formula  space group  method  result
Hf2Al3C4  P63/mmc  GGA-PBE  conventional cell volume 213.9 Å³; number of formula units Z 2
Ga2NAs  P-4m2  PET-OMAD-S (machine-learned potential)  conventional cell volume (4 atoms) 65.66 Å³; volume per atom 16.42 Å³
ZnMoCl4  C2/m  r2SCAN+U+rVV10  conventional cell volume (Z = 4) 625.7 Å³
GeSi5  Imm2  GFN1-xTB (tight binding)  conventional cell volume (Z = 2) 268.5 Å³
K4MnNp3S8  R-3m  r2SCAN+rVV10  conventional cell volume (hexagonal axes) 1229 Å³; number of formula units Z 3
GeO  Pca21  vdW-DF3-opt2  conventional cell volume (Z = 4) 130.4 Å³
Cu2VS2  P63/mmc  r2SCAN+rVV10  conventional cell volume (10 atoms) 139.4 Å³; volume per atom 13.94 Å³
YScTaNbO8  C2  SevenNet-0 (machine-learned potential)  conventional cell volume 288.7 Å³; number of formula units Z 2
MgZrTe3  I41/amd  r2SCAN+rVV10  conventional cell volume 2554 Å³; number of atoms in the cell 80; volume per atom 31.93 Å³
Al7N2P3As2  Imm2  PW91  conventional cell volume 509.4 Å³; number of formula units Z 2
YZrSb  P4/nmm  SevenNet-0 (machine-learned potential)  conventional cell volume (Z = 2) 153.6 Å³
calcite-type gallium borate  -  r2SCAN0  conventional cell volume (hexagonal axes, 30 atoms) 251.7 Å³; volume per atom 8.390 Å³
SrBiO3  P21/c  r²SCAN  conventional cell volume 311.2 Å³; number of formula units Z 4
In2SnSTe2  P3m1  SOGGA11  conventional cell volume 161.4 Å³; number of atoms in the cell 6
LaGa4Al2  Immm  r²SCAN  conventional cell volume 284.5 Å³; number of atoms in the cell 14; volume per atom 20.32 Å³
HfCuIn  P63mc  mBEEF  conventional cell volume 109.1 Å³; number of formula units Z 2; volume per atom 18.19 Å³
tin ditelluride  P-3m1  r2SCAN+rVV10  conventional cell volume 92.31 Å³; number of atoms in the cell 3
molybdenum dinitride  Fd-3m  mBEEF  conventional cell volume (24 atoms) 602.8 Å³; volume per atom 25.11 Å³
La4RuCu3  Pmm2  GGA-PBEsol  conventional cell volume (8 atoms) 187.5 Å³
Ti3CrN4  P4/mmm  GGA-PBEsol  conventional cell volume 72.86 Å³; number of atoms in the cell 8
CoTi4S8  C2/m  r²SCAN  conventional cell volume (Z = 2) 459.4 Å³
Pd7Ge  Fm-3m  GGA-PBEsol  conventional cell volume (Z = 4) 465.2 Å³
Ge2SiC  P3m1  GFN1-xTB (tight binding)  conventional cell volume 150.0 Å³; number of formula units Z 2
ZrIn3  I4/mmm  CHGNet 0.3.0 (machine-learned potential)  conventional cell volume (8 atoms) 186.4 Å³; volume per atom 23.30 Å³